Computed values

Task: estimate the DFT-PBEsol result for Ag2MnCl4 in I-4.
Answer: atomic volume 25.3 Å³/atom

Task: estimate the r2SCAN+rVV10 result for a (11-20)-oriented RbGeH3 surface in R3m.
Answer: surface formation energy 0.12 J/m2

Q: What does r2SCAN+U give for CrWO3 in P21/c?
A: The calculated density is 8.40 g/cc.

Q: What does DFT (r2SCAN) give for WMo2 in P-1?
A: The DOS within ~0.2 eV of E_F is 0.511 states/eV per atom.

Q: What does DFT (r2SCAN) give for a (001)-oriented double perovskite Sr2YTaO6 surface?
A: The surface formation energy is 1.21 J/m2.

Q: What does LDA (VWN) give for L12 Ag3In ([110] axis strained uniaxially by +1.2%)?
A: The calculated bandgap energy is 0.00 eV.

Task: estimate the DFT (r2SCAN) result for Te_Ge or Te_Si at the Si0.5Ge0.5/Ge(001) heterointerface (at a coverage of 1.55 × 10¹⁴ atoms cm⁻²) (remark: the alloy is an ordered stand-in).
Answer: ΔE vs. main interface site (Ge site, Ge interior) 0.19 eV, energy difference ΔE (substitutional site in the 3rd Ge atomic plane minus main interfacial site) 0.16 eV, ΔE (substituting for Ge in Ge atomic layer 2, relative to the main interface site) 0.12 eV, energy change on moving the impurity from the main interface site to the Ge site in the first atomic layer of Si0.5Ge0.5 0.00 eV, substitutional impurity energy on the germanium site in the second atomic plane of Si0.5Ge0.5, referenced to the principal interface site 0.02 eV and substitutional impurity energy on the silicon site in the second atomic plane of Si0.5Ge0.5, referenced to the principal interface site 0.14 eV

Task: estimate the DFT (r2SCAN) result for Fe4Pd5Pt2 in C2/m.
Answer: total magnetic moment per atom 1.39 Bohr magnetons per atom

Task: estimate the r2SCAN+rVV10 result for InAlSi2Se6 in I4/mcm.
Answer: ΔE_f -0.60 eV atom⁻¹

Task: estimate the DFT (r2SCAN) result for LiYb2Cl5 in C2/c.
Answer: total (electronic + ionic) dielectric constant 11.5

Q: What does DFT (r2SCAN) give for Sr2Ga3Al4Si in P-4m2?
A: The Sr 4d partial density of states at the Fermi level per eV per Sr atom is 0.14, the Ga 4s partial density of states at the Fermi level per eV per Ga atom is 0.035, the Ga 4p partial density of states at the Fermi level per eV per Ga atom is 0.21, the Al 3p partial density of states at the Fermi level per eV per Al atom is 0.12 and the Si 3p partial density of states at the Fermi level per eV per Si atom is 0.21.

Q: What does DFT (r2SCAN) give for SrMg4In in Pmma?
A: The mean atoms-in-molecules (AIM) basin volume for Sr is 23.7 Å³, the mean atoms-in-molecules (AIM) basin volume for Mg is 19.9 Å³ and the mean atoms-in-molecules (AIM) basin volume for In is 61.5 Å³.